Calculated properties

PBEsol gives Hf3FeCo2 [P4/mmm, no. 123] a volume of the unit cell (6 atoms) of 89.69 Å³ and a volume per atom of 14.95 Å³.
r2SCAN+rVV10 predicts that KGaGeS4 [C2, no. 5] has a unit cell volume of 794.6 Å³ and a number of formula units Z of 4.
PET-OMat-S (machine-learned potential) predicts that TaSiC2 [P63mc, no. 186] has a volume of the unit cell (8 atoms) of 99.19 Å³.
PBEsol gives Ni2CoInSb [P3m1] a unit-cell volume (Z = 1) of 75.40 Å³ and a volume per atom of 15.08 Å³.
r2SCAN predicts that Na2BeI4 [Pnma, no. 62] has a cell volume (28 atoms) of 1008 Å³.
r2SCAN+rVV10 gives K2SnTe2 [Pnma, no. 62] a conventional cell volume (20 atoms) of 850.8 Å³.
r2SCAN gives KTlAl2O4 [R3, no. 146] a unit-cell volume (hexagonal axes, 24 atoms) of 352.6 Å³ and a volume per atom of 14.69 Å³.
r2SCAN gives Cs2CdSnTeSe3 [Cmc21, no. 36] a volume of the conventional unit cell of 1145 Å³, a number of atoms in the cell of 32 and a volume per atom of 35.78 Å³.